First-principles data

WMoSe4 (Pm)
functional: r2SCAN+D3(BJ)
energy measured from that of the P-6m2 ordering with an unlike-pair fraction of 0%: -1.911 meV atom⁻¹